Simulation summary

PBEsol+DMFT gives FeMnB (P4/mbm, tetragonal) (1/1 superlattice) a γ of 18.891 mJ/(mol K²).
PBEsol+DMFT predicts that Pd5GeP (P4/mmm, tetragonal) has a γ of 7.042 mJ/(mol K²).
PBEsol+DMFT gives ε-Ti2N (P42/mnm) a γ of 4.242 mJ/(mol K²).
PBEsol+DMFT gives W3VSe7Te (P3m1, trigonal) a γ of 15.82 mJ/(mol K²).
PBEsol+DMFT gives Zn5Ni4Ir (P4/mmm, tetragonal) a γ of 11.03 mJ/(mol K²).
PBEsol+DMFT gives a slab cut parallel to the (111) plane of Co6Hf2B (roughly 9 angstroms thick, using the ordered phase's crystallographic axes, outermost cobalt atoms replaced by iridium) a γ of 22.797 mJ/(mol K²).
PBEsol+DMFT gives Ni2FeTe4 (C2/m, monoclinic) (under an applied pressure of 7.5 GPa) a γ of 18.060 mJ/(mol K²).
PBEsol+DMFT gives Zn3CuTi2 (R-3m, rhombohedral) a γ of 50.526 mJ/(mol K²).
PBEsol+DMFT predicts that CrRh4 (I4/m) (-2% biaxial strain in the (001) plane) has a γ of 34.155 mJ/(mol K²).
PBEsol+DMFT predicts that WNi7 (P-6m2) (-1.5% uniaxial strain along [1-100]) has a γ of 21.584 mJ/(mol K²).
PBEsol+DMFT gives MoAl8 (I4/mmm) a γ of 12.798 mJ/(mol K²).
PBEsol+DMFT predicts that TiYO (P4/nmm, tetragonal) has a γ of 9.507 mJ/(mol K²).
PBEsol+DMFT predicts that Ti3Ta2N5 (P-6m2, hexagonal) (keeping the Ta2W3N5 lattice) has a γ of 27.69 mJ/(mol K²).
PBEsol+DMFT gives V4SiC2S (P-6m2, hexagonal) a γ of 15.864 mJ/(mol K²).
PBEsol+DMFT gives ZnNiPtAl (I-4m2, tetragonal) a γ of 3.340 mJ/(mol K²).
PBEsol+DMFT predicts that Sn4CuCo (P4/mmm, tetragonal) has a γ of 7.476 mJ/(mol K²).
PBEsol+DMFT gives Pd2ZrMg(110) (Fm-3m, cubic) (film 4.6 angstroms in thickness) a γ of 6.028 mJ/(mol K²).
PBEsol+DMFT gives RuSr2N2 (I4/mmm, tetragonal) a γ of 2.000 mJ/(mol K²).
PBEsol+DMFT predicts that Al4Ti (I4/m, tetragonal) has a γ of 9.585 mJ/(mol K²).
PBEsol+DMFT gives GaCo2Y3 (P4/mmm, tetragonal) (-1.5% biaxial strain parallel to (001)) a γ of 26.160 mJ/(mol K²).
PBEsol+DMFT gives CoRh8 (I4/mmm, tetragonal) (under an applied pressure of 4 GPa) a γ of 39.951 mJ/(mol K²).
PBEsol+DMFT gives AuCoBaP(100) (P4/nmm, tetragonal) (film 5.7 angstroms in thickness) a γ of 11.756 mJ/(mol K²).
PBEsol+DMFT predicts that NiLuAs (P63/mmc, hexagonal) has a γ of 2.397 mJ/(mol K²).
PBEsol+DMFT predicts that ZrTiGe2Si2 (C2) has a γ of 5.478 mJ/(mol K²).
PBEsol+DMFT gives AgNiY2 (Amm2, orthorhombic) (+6.75% shear deformation between [001] and [100]) a γ of 6.108 mJ/(mol K²).
PBEsol+DMFT gives IrMoGeSi (Cmmm, orthorhombic) a γ of 5.556 mJ/(mol K²).
PBEsol+DMFT gives RuLiO3 (R-3c, rhombohedral) a γ of 10.850 mJ/(mol K²).
PBEsol+DMFT gives CaHfNbIr2 (I-4m2) a γ of 7.150 mJ/(mol K²).
PBEsol+DMFT predicts that ReVTe4 (Cm, monoclinic) (under an applied pressure of 4 GPa) has a γ of 6.984 mJ/(mol K²).
PBEsol+DMFT predicts that AlTiC2 (P4/mmm, tetragonal) (keeping the HfAlC2 lattice) has a γ of 5.720 mJ/(mol K²).
PBEsol+DMFT gives Ti4CN2 (I4/mmm) a γ of 13.230 mJ/(mol K²).
PBEsol+DMFT gives orthorhombic chromium monoboride (CrB) a γ of 3.998 mJ/(mol K²).